First-principles data

- cubic ordered CdTe₀.₇₅S₀.₂₅ in P-43m: GGA-PBEsol volume of the unit cell (8 atoms) 253.2 Å³